DFT results

PbCaBa (No. 62) by HSE06+SOC -> n_i at 300 K 1.3e+16 cm^-3, n_i at 600 K 1.5e+18 cm^-3, n_i at 900 K 1.1e+19 cm^-3
film of InGaAs₂(112) (P-4m2) [zincblende (110)] on CuAlTe₂(110) (I-42d), coincidence cell 2 by r2SCAN+rVV10 -> work of separation (WoS) 1.22 J/m^2, closest atomic contact across the interface 2.34 Å, dipole at the interface -0.08 eV